Simulation summary

r2SCAN meta-GGA run on MgBeS2 (space group Pna21) finished: net moment = 0.00 μB/formula unit
PBEsol+SOC run on FeSi2 (space group Fmmm) finished: net moment = 0.00 μB/formula unit
AM05 run on NiPd2Zn (space group P4/mmm) (remark: doubtful) finished: magnetic moment = 0.22 μB per formula unit
r2SCAN+rVV10 run on KTiW6Si14N28 (space group P-6) finished: magnetic moment = 0.00 μB per formula unit
r2SCAN+rVV10 run on InTiTe2 (space group R-3m) finished: total spin moment = 0.00 μB/formula unit
r2SCAN meta-GGA run on LiBaZnInF6 (space group F-43m) finished: magnetic moment = 0.00 μB per formula unit
r2SCAN+SOC run on Ir2VAl (space group Fm-3m) (remark: other calculations of this phase find no net moment) finished: net magnetic moment = 1.95 μB per formula unit
r2SCAN meta-GGA run on KAg3F4 (space group Pm-3m) finished: magnetic moment = 0.00 μB/formula unit
vdW-DF3-opt2 run on ZrP2S6 (space group P42/m) finished: total spin moment = 0.00 μB per formula unit
r2SCAN+U+rVV10 run on MnCrB2O5 (space group P-1) finished: magnetic moment per formula unit = 0.00 μB
r2SCAN+rVV10 run on MgGaGeAs3 (space group Cc) finished: magnetic moment = 0.00 μB/formula unit
r2SCAN meta-GGA run on Ni7RhSi8 (space group P-1) finished: magnetic moment = 0.00 μB per formula unit
r2SCAN meta-GGA run on YCrPt6 (space group P4/mmm) (remark: other calculations of this phase find no net moment) finished: total spin moment per formula unit = 2.86 μB
DFT (PBE) run on ZrTi2VO8 (space group Cmm2) (remark: another spin order may be lower) finished: magnetic moment per formula unit = 1.00 μB
r2SCAN meta-GGA run on Er3NiAl2Si3 (space group Amm2) (remark: 4f moments left out) finished: net magnetic moment per formula unit = 0.00 μB
r2SCAN+rVV10 run on Cs4SnCl6 (space group P4/mnc) finished: magnetic moment = 0.00 μB/formula unit
r2SCAN meta-GGA run on DyNiZn (space group P-62m) (remark: 4f moments left out) finished: total spin moment = 0.00 μB/formula unit
r2SCAN meta-GGA run on SrLaAlTcO6 (space group Pmma) finished: magnetic moment per formula unit = 0.00 μB
revTPSS run on B20 MnSi (space group P213) finished: total magnetic moment = 1.00 μB per formula unit
HSE06 hybrid DFT run on perovskite CaRuO3 finished: magnetic moment = 2.0 μB per formula unit
r2SCAN+rVV10 run on half-Heusler TaRhSn finished: magnetic moment = 0.00 μB/formula unit
r2SCAN meta-GGA run on AuF3 (space group R-3c) finished: magnetic moment = 0.00 μB per formula unit
DFT (PBE) run on Li2EuGeS4 (space group I-42m) finished: magnetic moment = 0.00 μB/formula unit
r2SCAN meta-GGA run on LaO(O2) (space group Cmcm) (remark: the magnetic order is undecided) finished: magnetic moment = 0.00 μB/formula unit
r2SCAN meta-GGA run on Ru2ZnB (space group Amm2) finished: net moment per formula unit = 0.00 μB
r2SCAN meta-GGA run on Ti6RhAl2 (space group P-62m) finished: total magnetic moment per formula unit = 0.00 μB
DFT (PBE) run on Co3Ag3Sn2 (space group Pmm2) (remark: another spin order may be lower) finished: total magnetic moment = 4.06 μB/formula unit
r2SCAN+rVV10 run on Rb3AuSn4 (space group Pmmn) finished: total magnetic moment = 0.00 μB per formula unit
r2SCAN meta-GGA run on CaTaN2 (space group Pmmn) finished: net magnetic moment per formula unit = 0.00 μB
r2SCAN meta-GGA run on NaCaI3 (space group Fddd) finished: total magnetic moment per formula unit = 0.00 μB
r2SCAN meta-GGA run on Pt2CdZn (space group P4/mmm) finished: net moment = 0.00 μB per formula unit
TASK run on VSn2Pt2Se10 (space group P-3m1) (remark: another spin order may be lower) finished: net magnetic moment = 1.14 μB/formula unit